DFT results

1. amorphous Ge–As–Te (11 at.% Ge, 30 at.% As and 59 at.% Te): r2SCAN+rVV10 (remark: a learned potential made the glass) mean Born charge of As 0.67 e, mean Born charge of Ge 1.95 e, mean Born charge of Te -0.70 e
2. cubic PtSbS in P2_13, P = 4 GPa: hybrid DFT (HSE06) average DOS within approximately ±0.4 eV of the Fermi level 0.328 states/eV per atom
3. orthorhombic ordered InTe0.75Se0.25 in Pmn2_1: r2SCAN+rVV10 shifted to the HSE06 gap na(589 nm) 3.38, refractive index along the b axis at 589 nm 4.37, refractive index along the c axis at 589 nm 3.50
4. Ti3Ni2Si4 in C2/m: DFT (r2SCAN) minimum Ni–Si interatomic distance 2.17 angstrom, minimum Ti–Si interatomic distance 2.58 angstrom
5. monoclinic ordered ScBr0.5Cl1.5 in C2/m: r2SCAN+rVV10 minimum Sc–Cl interatomic distance 2.56 angstrom, minimum Sc–Br interatomic distance 2.72 angstrom
6. monoclinic TiV2O6 in C2/m: r2SCAN+U formation energy with respect to competing phases 7 meV atom⁻¹
7. Cs2HfBi2 in Ibam: r2SCAN shifted to the HSE06 gap + spin-orbit coupling zero-frequency electronic refractive index 2.86, ε∞ 8.18, RI at 589 nm 2.64, optical birefringence (λ → ∞) 0.995, optical birefringence at 589 nm 0.404, optical absorption edge at 1 μm⁻¹ (direct transitions only) 0.75 eV
8. Sc3SbTe2 in R-3m, spin-orbit: if heavy: the bands' velocities (r2SCAN, with PBEsol's spin-orbit correction) ħω_p (r²SCAN) 3.17 eV
9. wurtzite GaP, P monovacancy: r2SCAN with HSE06 band edges (remark: further charges may be stable) FWHM at 300 K of the luminescence from electron capture by a centre of charge +1 0.32 eV
10. tetragonal Ta5RhIr4 in P4/mmm: DFT (r2SCAN) minimum Ta–Ir interatomic distance 2.79 angstrom, minimum Ta–Rh interatomic distance 2.79 angstrom
11. Ca3ZnCoO6 in C2/c: r2SCAN+U electron effective mass along [010] 7.2 mₑ, electron effective mass perpendicular to the bc plane 8.7 mₑ
12. tetragonal Zr5VSb2 in I4/mcm: DFT (r2SCAN) shear modulus μ 52 GPa, Young's modulus 135 GPa
13. amorphous Sn0.52Zn0.35W0.13Ox: r2SCAN+rVV10 (remark: a learned potential made the glass) ε∞ 4.29, static dielectric constant 15.9
14. cubic TaMnIrGa in F-43m: DFT (r2SCAN) net spin moment 0.00 μB/atom
15. tetragonal Sc3Ru2Ga in P4/mmm: DFT (PBEsol) bulk modulus B0 127 GPa
16. elpasolite K2NaYF6, holes: HSE06 + spin-orbit coupling (remark: The holes are so heavy that they may hop rather than move in bands, which the calculation assumes) peak thermoelectric power factor per relaxation time at 300 K 29 ×10¹⁰ W/(m K² s), peak thermoelectric power factor per relaxation time at 600 K 32 ×10¹⁰ W/(m K² s), peak thermoelectric power factor per relaxation time at 900 K 30 ×10¹⁰ W/(m K² s)